Computed values

We ran rigid-ion Morse (force field) on GeO₂ in #61 and found that its conventional cell volume (Z = 8) is 232.6 Å³.

When Eu₄Ti₃O₁₀ in #139 is calculated with PBE+U, the cell volume is 439.3 Å³ and the number of atoms in the cell is 34.

We ran r2SCAN on Y₂CoAl₈ in #123 and found that its volume of the conventional unit cell is 195.8 Å³ and its number of formula units Z is 1.

When V₆O₇ in #225 is calculated with r2SCAN, the unit cell volume is 491.4 Å³ and the number of formula units Z is 4.